Simulation summary

crystal & symmetry & functional & result \\
\hline
tetragonal Sc$_2$FePt & P4/mmm, No. 123 & r2SCAN & unit cell volume 68.60 Å³; number of atoms in the cell 4 \\
MAX-phase V$_2$GeC & - & PBE+D3 & unit-cell volume (Z = 2) 92.00 Å³; volume per atom 11.50 Å³ \\